Computed values

rigid-ion Morse (force field) run on TiSi3O8 [Cmmm] finished: volume of the conventional unit cell (24 atoms) = 212.6 Å³, volume per atom = 8.857 Å³
PBE+U run on Co3MnGe2O8 [Imma, orthorhombic] finished: unit-cell volume (56 atoms) = 619.4 Å³
PBE run on Ge2ScGa3S8 [C222, orthorhombic] finished: conventional cell volume (28 atoms) = 550.7 Å³
r2SCAN+rVV10 run on SnMg2BaGe [P4/nmm, tetragonal] finished: conventional cell volume = 262.8 Å³, number of formula units Z = 2, volume per atom = 26.28 Å³